Cd2SnSiAs4 (I-42m) by PBEsol -> bulk elastic modulus 60 GPa
Rb2CaGeI6 (Fm-3m) by r2SCAN+rVV10 -> zz component of the Rb electric-field-gradient tensor in its principal axis system 0.00 ×10²¹ V/m², zz component of the Ca electric-field-gradient tensor in its principal axis system 0.00 ×10²¹ V/m², zz component of the Ge electric-field-gradient tensor in its principal axis system 0.00 ×10²¹ V/m², zz component of the I electric-field-gradient tensor in its principal axis system 28.5 ×10²¹ V/m², I-site field-gradient asymmetry parameter 0.00, unsigned quadrupole coupling constant (QCC) of I 475 MHz
SrNbNiAs2 (I-4m2, tetragonal) by r2SCAN -> Im ε_inter at ħω = 0.5 eV 8.7, Im ε_inter at ħω = 0.75 eV 6.3, Im ε_inter at ħω = 1 eV 9.3, Im ε_inter at ħω = 1.25 eV 13, Im ε_inter at ħω = 1.5 eV 13, Im ε_inter at ħω = 2 eV 12
WRhPt2 (I-4m2) by r2SCAN -> Rh–Pt nearest-neighbor distance 2.76 Å, W–Pt nearest-neighbor distance 2.76 Å
Ba3MgPtO6 (R-3c), at 600 K by r2SCAN -> cubic anharmonic force as a percentage of the harmonic force at classical thermal displacements 22, percentage of the inverse lifetime of heat-carrying phonons due to four-phonon collisions 9, percentage of κ_lat carried by phonon coherences 17
Mg3Pd4Bi (R-3m) by r2SCAN -> DOS at EF with SOC 0.29 per eV per atom
CsAcMnS4 (P21/m, monoclinic) by r2SCAN+rVV10 -> calculated smallest valence-to-conduction band separation at the same k-point 0.56 eV, calculated band gap with SOC 0.53 eV
ordered Zr0.75Ti0.25Rh (P4/mmm, tetragonal), Ta_Zr (12-fold site), sublattice concentration 1/12 by HSE06 (remark: doubtful) -> substitutional energy 0.62 eV